Calculated properties

Formula, Space group, Method, Result
CdC₂H₃PO₃·H₂O, Pmn2₁, r2SCAN and r2SCAN+rVV10, largest component of the Pockels tensor 1.79 pm/V; maximum electro-optic figure of merit n³r 9.09 pm/V; largest n³r divided by the dielectric constant along the field 1.57 pm/V
ordered Mg₀.₂₅Cd₀.₇₅Se, P-43m, r2SCAN and r2SCAN+rVV10, largest component of the Pockels tensor 3.58 pm/V; maximum electro-optic figure of merit n³r 49.4 pm/V; largest n³r divided by the dielectric constant along the field 5.60 pm/V; refractive index n 2.398
AlIn₂AsSe₃, Cm, r2SCAN and r2SCAN+rVV10, largest component of the Pockels tensor 6.36 pm/V; maximum electro-optic figure of merit n³r 127 pm/V; largest n³r divided by the dielectric constant along the field 11.0 pm/V
Au2GeS3, Cmc21, r2SCAN and r2SCAN+rVV10, largest component of the Pockels tensor 2.19 pm/V; maximum electro-optic figure of merit n³r 43.6 pm/V; largest n³r divided by the dielectric constant along the field 4.88 pm/V
In₂Te₂Se, Cc, r2SCAN and r2SCAN+rVV10, largest component of the Pockels tensor 16.1 pm/V; maximum electro-optic figure of merit n³r 377 pm/V; largest n³r divided by the dielectric constant along the field 25.5 pm/V
AuInTe2, I-42m, r2SCAN and r2SCAN+rVV10, largest component of the Pockels tensor 4.58 pm/V; maximum electro-optic figure of merit n³r 113 pm/V; largest n³r divided by the dielectric constant along the field 10.3 pm/V
GaBiO₃, Pmc2₁, r²SCAN, largest component of the Pockels tensor 13.6 pm/V; maximum electro-optic figure of merit n³r 162 pm/V; largest n³r divided by the dielectric constant along the field 5.17 pm/V
sulphur, P3₂21, r2SCAN and r2SCAN+rVV10, largest component of the Pockels tensor 0.29 pm/V; maximum electro-optic figure of merit n³r 2.58 pm/V; largest n³r divided by the dielectric constant along the field 0.64 pm/V